According to HSE06 hybrid DFT, TiNaKO3 in C2/c has a unit cell volume (24 atoms) of 345.1 Å³ and a volume per atom of 14.38 Å³.

According to r2SCAN0, VZr15Ca16O48 in P-1 has a unit cell volume of 1008 Å³, a number of atoms in the cell of 80 and a volume per atom of 12.60 Å³.